When ThRh$_{3}$(100) grown on GaP(110) is calculated with r2SCAN+rVV10, the shortest distance across is 2.19 Å and the interface dipole is -0.23 eV. We ran r2SCAN+rVV10 on Tl(10$\bar{1}$0) grown on Ba$_{2}$HfS$_{4}$(001) and found that its shortest distance across is 2.98 Å and its interface dipole is 0.44 eV. We ran r2SCAN+rVV10 on YZn(100) grown on LiF(100) and found that its shortest distance across is 2.51 Å and its interface dipole is 0.905 eV. When Ir(111) grown on Zn$_{2}$PN$_{3}$(100) is calculated with r2SCAN+rVV10, the shortest distance across is 2.20 Å and the interface dipole is 1.38 eV.